DFT results

DFT (r2SCAN) predicts that a barium metatantalate(0 0 1) slab in Pmma, orthorhombic (a half layer of O termination above O, from the bulk band edges) has a surface electron affinity of 3.89 eV. hybrid DFT (HSE06) predicts that the (10-14) surface of AgMgF3 in R-3c (ending in F over AgMgF, from the bulk band edges) has a surface electron affinity of 3.84 eV. DFT (r2SCAN) predicts that the (001) surface of AlSiO3(OH) in P21/c (ending in O over SiH, from the bulk band edges) has a surface electron affinity of 0.20 eV. hybrid DFT (HSE06) gives a X2-LSO(0 0 1) slab in C2/c, monoclinic (Lu termination above O, from the bulk band edges) a surface electron affinity of -0.25 eV. hybrid DFT (HSE06) predicts that an yttrium indium oxide(11-20) slab in P6_3cm, hexagonal (O termination above 2 O, 3 In, 2 O, O and Y6O6, from the bulk band edges) has a surface electron affinity of 3.07 eV. DFT (r2SCAN) gives a Ba6ZrO8(1 1 1) slab in Fm-3m, cubic (a half layer of Ba termination above O, from the bulk band edges) a surface electron affinity of -0.92 eV. DFT-PBEsol predicts that a CsYbI3(1 0 0) slab in Pnma, orthorhombic (film 8.6 angstroms in thickness) has a surface electron affinity of 2.48 eV. hybrid DFT (HSE06) gives a Gd3AlO6(1 1 0) slab in Cmc2_1, orthorhombic (O termination above Gd, O and Al, from the bulk band edges) a surface electron affinity of 0.16 eV. DFT (r2SCAN) gives a Mg6Ge2Si(1 1 0) slab in Immm, orthorhombic (3 Mg termination above Ge2Si, from the bulk band edges) a surface electron affinity of 2.79 eV. hybrid DFT (HSE06) gives a tungsten dinitride(3 1 1) slab in Fd-3m, cubic (a half layer of N termination above W, from the bulk band edges) a surface electron affinity of 4.48 eV. DFT (r2SCAN) predicts that the (012) surface of Lu3CuO6 in P-1 (ending in O over O and LuO, from the bulk band edges) has a surface electron affinity of 5.74 eV. hybrid DFT (HSE06) predicts that an AgPtAsS2(0 1 0) slab in Cmc2_1, orthorhombic (Ag termination above S, from the bulk band edges) has a surface electron affinity of 4.02 eV. r²SCAN+U predicts that the (111) surface of TaVO4 in P2/c (ending in O over O and O, from the bulk band edges) has a surface electron affinity of 4.24 eV. DFT (LDA) predicts that the (010) surface of Sc3NO3 in P21/m (6.3 Å film) has a surface electron affinity of 2.62 eV. hybrid DFT (HSE06) gives a sodium tetraphenylborate(1 0 0) slab in I-42m, tetragonal (2 H termination above 2 H, 2 C, 2 H, 2 C, 2 C and 2 C, from the bulk band edges) a surface electron affinity of 1.17 eV. hybrid DFT (HSE06) predicts that an isolated sheet of CaGe2As2 in R-3m, rhombohedral (layer number N = 1) has a surface electron affinity of 3.48 eV.